Computed values

Q: What does DFT-r2SCAN give for the (110) face of Sr6Pt(CN2)2N3 (space group P21212, orthorhombic) (Sr termination above N, Sr, N and N, from the bulk band edges)?
A: The surface ionization energy is 2.12 eV.

Q: What does r2SCAN+rVV10 give for BaMg2Bi2(0001) [P-3m1] deposited on MoSe2(0001) [P63/mmc], coincidence cell 2?
A: The work of separation is 0.402 J/m2, the shortest distance across the interface is 2.90 Å and the dipole-induced potential shift at the interface is -0.0850 eV.

Task: estimate the DFT-PBEsol result for LuSF (space group R-3m, rhombohedral) (+1.12% shear strain between [0001] and [11-20]) (remark: doubtful).
Answer: effective mass of electrons 0.52 m₀

Q: What does DFT-r2SCAN give for Sr2Rh3PtGe4 (space group P-4m2, tetragonal)?
A: The unscreened free-carrier plasma energy ħω_p is 3.79 eV, the minimum unscreened plasma energy over polarizations is 2.25 eV, the lowest plasmon energy is 14.21 eV, the Q_LSP (−ε′/ε″) at 633 nm is 0.71, the solar-weighted absorptance of an optically thick sample is 37 % and the visible transmittance T_vis at a film thickness of 10 nm is 41 %.

Task: estimate the DFT-HSE06 result for LuTi2InC (space group P4/mmm).
Answer: mean atomic volume 17.0 Å³/atom

Q: What does r2SCAN+rVV10 with HSE06 band edges give for Fe on Zn's site in ZnIn2Se2S2 (space group P1)?
A: The ε(1+/0) − Ev is 0.85 eV and the Ec − ε(1+/0) is 1.33 eV.

Q: What does mBJ give for Magnéli phase tetratitanium heptaoxide (on the r2SCAN+U structure)?
A: The calculated smallest direct band-gap energy Eg,dir is 0.81 eV.

Q: What does DFT-r2SCAN give for CaLaZn4 (space group Imm2, orthorhombic)?
A: The CIELAB lightness is 83, the color coordinate a* is 2, the CIE 1976 b* coordinate is 3 and the CIELAB chroma C* is 3.